Crystal; Symmetry; Case; Theory; Remark; Result; expt.
BiSF; Pnma; -; r2SCAN and r2SCAN+rVV10; -; maximum polar LO phonon wavenumber 335 1/cm; -
Ta3SiS6; P6_3/mcm; -; DFT (r2SCAN); -; "density of states at the Fermi energy including spin-orbit interaction 0.24 per eV per atom; binding energy per atom relative to free atoms (SOC included) 5.50 eV atom⁻¹"; -
Rb2TeO2F4; C2/m; -; HISS; -; calculated Eg^dir 6.244 eV; -
LiVO2F2; P2_1/m; -; DFT (r2SCAN); -; "vanadium 3d occupation number per atom 2.8; occupied V 3d band center relative to the valence band maximum -3.36 eV; oxygen 2p occupation number per atom 4.7; occupied O 2p band center relative to the valence band maximum -2.04 eV; fluorine 2p occupation number per atom 5.6; occupied F 2p band center relative to the valence band maximum -2.98 eV"; -
HfIr5Al4; P4/mmm; -; PET-OMat-S (machine-learned potential); without LO-TO splitting; top zone-centre optical mode 424 1/cm; -
Y4GeO8; Pnma; Ge vacancy defect; hybrid DFT (HSE06); -; "(2+/0) charge transition level above the VBM 0.73 eV; (2+/0) charge transition level below the CBM 4.27 eV; (0/2-) charge transition level above the VBM 1.74 eV; (0/2-) charge transition level below the CBM 3.27 eV; (2-/4-) charge transition level above the VBM 2.51 eV; (2-/4-) charge transition level below the CBM 2.50 eV"; -
SnTeSe; Pmn21; -; r2SCAN+rVV10; -; "average Bader volume of Sn 18.8 Å^3; average Bader volume of Te 36.8 Å^3; average Bader volume of Se 32.8 Å^3"; -
Ba2MgScSe5; Cmc2_1; -; r2SCAN+rVV10; -; "elastic constant C11 74.5 GPa; elastic constant C12 29.0 GPa; elastic constant C13 36.8 GPa; elastic constant C22 47.8 GPa; elastic constant C23 30.5 GPa; elastic constant C33 58.1 GPa"; -
Al(111) with a PdCoO2(0001) overlayer, coincidence cell 2; -; -; r2SCAN+rVV10; -; "work of separation W_sep 5.28 J/m2; closest atomic contact across the interface 2.29 Å; Φ(PdCoO2) − Φ(Al) 0.410 eV"; -
LiLa(CO3)2; C2/c; at a temperature of 600 K; DFT (r2SCAN); -; median vg of heat-carrying phonons 2.9 km/s; -
CaF2; Fm-3m; +1.12% shear strain between [110] and [001]; DFT (PBEsol); -; "lowest ω_opt(Γ) (< 0 if imaginary) 243.6 1/cm; average ε∞ 2.324; n∞ (orientational average) 1.524"; unstrained CaF2 (Fm-3m): electronic permittivity 2.04, refractive index 1.4 (at 4000 nm)
CuHgInTe3; Cm; -; DFT (r2SCAN); -; incompressibility 45 GPa; -
CsAuTe; Pmma; -; r2SCAN+rVV10; -; "energy above the hull (EAH) 0.0 meV per atom; cohesive energy of the solid 3.16 eV atom⁻¹; calculated density 6.51 g/cm³; formation energy with SOC -0.774 eV atom⁻¹"; -
2H-CuInO2; -; In-on-Cu antisite, in the growth environment that most promotes this defect; r2SCAN with HSE06 band edges; further charges may be stable; "formation energy at the VBM for charge state +2 0.71 eV; formation energy at the VBM for charge state +1 1.27 eV; formation energy at the VBM for charge state 0 2.46 eV"; -
BaSrMn2O5; P4/mmm; -; hybrid DFT (HSE06); -; "high-frequency dielectric constant ε∞ 4.92; n 2.22; linear birefringence 0.174; electronic zero-frequency reflectivity R(0) 0.143; αe 16.0 Å³ per formula unit"; -
FeF2; I4/mmm; -; DFT (LDA); -; magnetic moment per atom 0.00 μ_B/atom; "FeF2 (amorphous): saturation moment per atom 1.3 μB (film, approximate; saturated at high field, below 21 K, magnetization)"